DFT-HSE06 gives LaYCd6 [P4/mmm] (1 + 1 superlattice) a calculated band gap Eg of 0.00 eV.

r2SCAN+rVV10 predicts that IrS2 [P-1] has a Bader volume averaged over Ir sites of 15.0 Å³ and a Bader volume averaged over S sites of 19.1 Å³.

vdW-DF3-opt1 gives rubidium cobalt phosphide (RbCo2P2) [I4/mmm] a near-Fermi-level density of states (DOS, window half-width ≈ 0.2 eV) of 0.457 states/eV per atom.

DFT-r2SCAN gives CrIr3 intermetallic [P6_3/mmc] a m(Cr) of 1.94 Bohr magnetons and a m(Ir) of -0.31 Bohr magnetons.

DFT-r2SCAN predicts that potassium silver copper selenide (KAg2CuSe2) [C2/m] has an E above hull of 27 meV per atom, a cohesive energy per atom of 3.09 eV/atom and a ρ of 5.81 g/cm³.

DFT-r2SCAN gives vanadium gold arsenide (V6AuAs) [Pm-3] a plasma frequency ωp of 1.36 eV, an rms electron group velocity at EF of 1.50 ×10⁵ m/s and a ρ0λ product of 42.0 ×10⁻¹⁶ Ω m².

DFT-r2SCAN predicts that Hf5PtZn4 intermetallic [P4/mmm] has a number of electrons in occupied 5d states per Hf atom of 3.4, an occupied Hf 5d band centre relative to EF of -2.40 eV, a number of electrons in occupied 5d states per Pt atom of 8.8, an occupied Pt 5d band centre relative to EF of -4.42 eV, a number of electrons in occupied 3d states per Zn atom of 9.9 and an occupied Zn 3d band centre relative to EF of -7.62 eV.

DFT-r2SCAN gives zirconium molybdenum carbide (Zr2MoC3) [P6_3/mmc] a magnetization M of 0.00 Bohr magnetons per atom.

DFT-HSE06 gives Br4Cl2LiRbTe [C2] a volume of 35.3 Å^3/atom.

DFT-r2SCAN predicts that Ti2CP [P63/mmc] has a reflectance at 450 nm of 47 %, a reflectance at 550 nm of 47 %, a reflectance at 633 nm of 47 % and a reflectance at 650 nm of 46 %.

r2SCAN+rVV10 gives Cu3SeTaTe3 [R3m] a one-dimensional rms displacement of Cu atoms at 0 K of 0.049 Å, a one-dimensional rms displacement of Ta atoms at 0 K of 0.031 Å, a one-dimensional rms displacement of Te atoms at 0 K of 0.038 Å and a one-dimensional rms displacement of Se atoms at 0 K of 0.042 Å.

r2SCAN with HSE06 band edges predicts that N on S's site in Mg4P6N12S [I-43m] has a (-1/0) defect level above the top of the valence band of 1.78 eV and a (-1/0) defect level below the bottom of the conduction band of 4.57 eV.

DFT-r2SCAN gives RhO(OH) (rhodium oxyhydroxide) [Pmn2_1] a phonon free energy Fph(50 K) of 132 meV per atom, a phonon free energy Fph(100 K) of 132 meV per atom, a phonon free energy Fph(200 K) of 128 meV per atom, a phonon free energy Fph(298 K) of 119 meV per atom, a phonon free energy Fph(600 K) of 66 meV per atom and a phonon free energy Fph(1000 K) of -50 meV per atom.

HSE06+BSE gives tetragonal CHN [I4mm] (at 3 GPa) an electron–hole binding energy of the lowest direct excitonic state of 3.142 eV, an EX (lowest bright state) of 5.866 eV and a real part of the complex refractive index at 589 nm with excitonic effects of 1.740.

DFT-r2SCAN gives AgGaO8Se2 [C2/m] (at 300 K) a frequency at which the normalised accumulated lattice thermal conductivity reaches 90% of 319 1/cm.

r2SCAN+rVV10 with HSE06 band edges predicts that a samarium-on-barium substitution in B1 barium telluride (in the growth that favours it most) has a formation energy ΔEf with the Fermi level at the center of the bandgap of -0.53 eV.

PBEsol+DMFT predicts that vanadium manganese selenide (VMnSe5) [P2_1/m] has a highest long-lived on-site d-electron moment in the paramagnetic (PM) phase of 3.169 Bohr magnetons and a largest instantaneous d-shell moment m_inst of 3.401 Bohr magnetons.

r2SCAN+rVV10 gives (SiO2)0.675(La2O3)0.25(ZrO2)0.075 glass (remark: a learned potential made the glass) a site-averaged La Born charge of 4.01 e, a site-averaged O Born charge of -2.02 e, a site-averaged Si Born charge of 3.24 e and a site-averaged Zr Born charge of 4.64 e.

DFT-r2SCAN predicts that Ca8La4Ni3Ti6N18 [I4/mmm] has a volume of 14.7 Å^3/atom.

r2SCAN+rVV10 predicts that cesium lithium yttrium iodide (CsLiYI5) [C2/c] has a volume of 43.9 Å^3/atom.

DFT-r2SCAN predicts that gallium aluminum nitride (GaAl3N4) [Pm] has a ρ of 4.03 g/cm³, an energy above the convex hull of competing phases of 4 meV per atom and a cohesive energy per atom of 5.48 eV/atom.

r2SCAN+rVV10 gives C18H9BF10N2 [P-1] a main component Vzz of the EFG tensor at B of -1.02 ×10²¹ V/m², a η of the EFG at B of 0.80, an absolute value of the nuclear quadrupole coupling constant of boron of 1.00 MHz and a highest ν_NQR(B) of 0.551 MHz.

DFT-r2SCAN gives Sc2TiRu2 [Cmmm] a NN Ti–Ru separation of 2.67 Å and a NN Sc–Ru separation of 2.73 Å.

DFT-HSE06 predicts that Rb3LaNp2Te6 [C2/m] has a calculated band gap Eg of 1.62 eV.

DFT-r2SCAN gives potassium cobalt rhodium selenide (KCoRhSe3) [P2_1/m] a Bader volume averaged over K sites of 21.7 Å³, a Bader volume averaged over Co sites of 12.4 Å³, a Bader volume averaged over Rh sites of 15.5 Å³ and a Bader volume averaged over Se sites of 29.4 Å³.

r2SCAN+rVV10 predicts that 1L-CdI2/1L-PtTeSe has an interlayer binding energy of 11.5 meV Å⁻², an interlayer spacing of 3.63 Å and an interface dipole barrier of -0.161 eV.

DFT-r2SCAN gives B20 AlPt an interband imaginary permittivity ε″ at 3 eV of 15 and an interband imaginary permittivity ε″ at 5 eV of 7.1.

DFT-r2SCAN gives Hf2ZrMn9 intermetallic [R-3m] a bulk elastic modulus of 80 GPa.

DD-RSH-CAM predicts that ZrMo2O8 (zirconium molybdate) [P-3m1] has a calculated band gap Eg of 5.90 eV.

r2SCAN + spin-orbit coupling predicts that LaMgON [Pmc21] has a VB spin splitting of 0.00 meV, a spin-splitting parameter α of the valence band of 0.06 eV Å and an energy separation of the spin-split conduction bands of 0.00 meV.

DFT-r2SCAN gives a (10-11) slab of YZn2 intermetallic [P6/mmm] a surface energy per unit area of 1.10 J m-2.

r2SCAN+rVV10 predicts that potassium manganese plutonium selenide (K2MnPu2Se6) [C2/m] has a heat of formation of -1.46 eV/atom.